{"formula": "Fe1 La1 O6 Te1", "sg": "P-31c, no. 163", "xc": "r2SCAN + SOC", "MCA constant [MJ/m³]": 0.055, "E_MAE [meV per magnetic atom]": 0.042}
{"formula": "ErTmF6", "sg": "Fm-3m", "xc": "r²SCAN", "remark": "4f levels left out", "calculated smallest valence-to-conduction band separation at the same k-point [eV]": 7.98}
{"formula": "Ag2 Ga1 Sr1", "sg": "R-3m, no. 166", "case": "+0.8% uniaxial deformation along [1-100]", "xc": "HSE", "remark": "without LO-TO splitting", "highest-frequency Γ mode without LO–TO splitting [1/cm]": 164}
{"formula": "Ni1 Pd2 Pt2", "sg": "R-3m, no. 166", "xc": "r²SCAN", "unscreened free-carrier plasma energy ħω_p [eV]": 6.59, "minimum Drude plasma frequency over polarization directions [eV]": 4.08, "localized surface plasmon resonance quality factor −ε1/ε2 at 633 nm": 0.78, "solar absorptivity of the opaque material [%]": 26, "luminous transmittance T_lum for a 10 nm thin film [%]": 21, "width of the hyperbolic frequency range [eV]": 0.00}
{"formula": "Al3 Co1 Y2", "sg": "P63/mmc, no. 194", "xc": "r²SCAN", "highest spin moment in any atom-centred sphere [μB]": 1.35, "energy by which the best altermagnetic configuration is favored over the best non-altermagnetic one [meV per magnetic atom]": -36}
{"formula": "Sr4Mn4SnGe3", "sg": "I4mm", "xc": "PET-OMat-S (machine-learned potential)", "remark": "not the ground state", "heat of formation [eV atom⁻¹]": -0.26}
{"formula": "Ag1 Bi1 Br6 Cs1", "sg": "C2, no. 5", "xc": "r2SCAN+rVV10", "EFG Vzz (Cs) [×10²¹ V/m²]": -3.33, "asymmetry parameter of the electric field gradient at Cs": 0.04, "size of the Cs NMR quadrupolar coupling CQ [MHz]": 0.276, "highest pure quadrupole resonance frequency of cesium [MHz]": 0.059, "EFG Vzz (Ag) [×10²¹ V/m²]": -4.99, "asymmetry parameter of the electric field gradient at Ag": 0.07}
{"formula": "Au1 In1 Pt6", "sg": "P4/mmm, no. 123", "xc": "r²SCAN", "Drude plasma energy ħΩ_p [eV]": 5.69, "rms band velocity at the Fermi level [×10⁵ m/s]": 4.55, "figure of merit ρ0λ [×10⁻¹⁶ Ω m²]": 7.59, "min. plasma freq. [eV]": 5.59, "ħω_p (max) [eV]": 5.74, "best-axis ρλ [×10⁻¹⁶ Ω m²]": 7.52}
{"formula": "Ag3 Ba2 Bi4 Sr1", "sg": "P-4m2, no. 115", "xc": "r2SCAN+rVV10", "closest Ag–Bi contact distance [angstrom]": 2.81, "closest Sr–Bi contact distance [angstrom]": 3.19, "closest Ba–Ag contact distance [angstrom]": 3.77}
{"formula": "C16H6F10N2", "sg": "P-1, no. 2", "xc": "r2SCAN+rVV10", "average C Bader charge [e]": 0.55, "average H Bader charge [e]": 0.07, "average N Bader charge [e]": -1.25, "average F Bader charge [e]": -0.67}
{"formula": "Ba2 Os1 P2", "sg": "I4/mmm, no. 139", "xc": "GGA-PBEsol", "volume [Å^3/atom]": 29.2}
{"formula": "ScAgAuGa", "sg": "F-43m", "xc": "r²SCAN", "closest Ag–Ga contact distance [angstrom]": 2.84, "closest Sc–Ag contact distance [angstrom]": 2.84, "closest Sc–Au contact distance [angstrom]": 2.84}
{"formula": "film of Fm-3m BaO (100) on Fm-3m HoN (100)", "xc": "r2SCAN+rVV10", "work of separation per unit area [J m⁻²]": 0.589, "shortest interatomic distance across the interface [angstrom]": 2.23, "dipole-induced potential shift at the interface [eV]": -1.37}
{"formula": "Fe5 Ga2 Si1", "sg": "I4/mmm, no. 139", "xc": "r²SCAN", "Drude plasma energy ħΩ_p [eV]": 3.15, "rms band velocity at the Fermi level [×10⁵ m/s]": 2.88, "figure of merit ρ0λ [×10⁻¹⁶ Ω m²]": 15.5, "min. plasma freq. [eV]": 2.69, "ħω_p (max) [eV]": 3.35, "best-axis ρλ [×10⁻¹⁶ Ω m²]": 14.2}
{"formula": "film of Pm-3m ScAl3 (100) on I41/amd Mg2NF (001)", "xc": "r2SCAN+rVV10", "remark": "this method failed a lab check: work of separation", "work of separation per unit area [J m⁻²]": 1.95}
{"formula": "C10H8ClN3O4", "sg": "P-1, no. 2", "xc": "r2SCAN+rVV10", "effective mass of holes at 10° to the ac-plane normal [m_0]": 1.7, "valence-band hole effective mass at an angle of 5° to a [m_0]": 6.8}
{"formula": "RbBeCmF6", "sg": "P21/m, no. 11", "xc": "r²SCAN", "net magnetisation [μB per formula unit]": 0.00}
{"formula": "Sr4Nb2O9", "sg": "P1", "xc": "r²SCAN", "heat of formation [eV atom⁻¹]": -3.10}
{"formula": "Co1 Fe1 Ir1 Nb1", "sg": "Pmmm, no. 47", "xc": "r²SCAN", "elastic shear modulus [GPa]": 99.1, "Young's modulus [GPa]": 259, "Poisson ratio": 0.30, "density ρ [g/cm3]": 12.3, "hydrostatic bulk modulus [GPa]": 213, "elastic anisotropy index Aᵁ": 0.94}
{"formula": "BaZr2O5", "sg": "C2/m", "xc": "r²SCAN", "aa component of the lattice thermal conductivity tensor at 300 K (BTE with r2SCAN force constants) [W/m·K]": 1.35, "r2SCAN lattice thermal conductivity κL in the b direction at 300 K from the phonon Boltzmann equation [W/m·K]": 2.36, "lattice thermal conductivity κL in the c direction at 300 K from the phonon BTE with the r2SCAN functional [W/m·K]": 1.67, "mean free path above which phonons carry half of the heat at 300 K (Boltzmann transport, r²SCAN) [nm]": 2.4, "isotropic average of the lattice thermal conductivity tensor at 300 K without isotopic disorder (phonon Boltzmann equation, r2SCAN meta-GGA) [W/m·K]": 1.78, "relative weight of four-phonon processes in the scattering of heat-conducting phonons at 300 K (r2SCAN Boltzmann transport) [%]": 17.0}
{"formula": "Cr3 Pd5 Pt2", "sg": "P4/mmm, no. 123", "xc": "PBEsol+SOC", "net magnetization [μ_B/atom]": 0.17}
{"formula": "As1 Ca1 Co1 F1 O4", "sg": "C2/c, no. 15", "xc": "HSE", "calculated band gap [eV]": 4.41}
{"formula": "Mn2Ti2F15", "sg": "P21", "xc": "r2SCAN+U+rVV10", "volume [Å^3/atom]": 14.8}
{"formula": "Ho1 Nb1 O4", "sg": "C2/c, no. 15", "xc": "r²SCAN", "square root of the a-axis mean-square displacement of Ho at 298 K [angstrom]": 0.065, "Ho rms displacement from equilibrium along b, ⟨u_b²⟩^(1/2), at 298 K [angstrom]": 0.064, "rms vibrational amplitude of holmium in the c direction at 298 K [angstrom]": 0.066, "square root of the a-axis mean-square displacement of Nb at 298 K [angstrom]": 0.062, "Nb rms displacement from equilibrium along b, ⟨u_b²⟩^(1/2), at 298 K [angstrom]": 0.068, "rms vibrational amplitude of niobium in the c direction at 298 K [angstrom]": 0.058}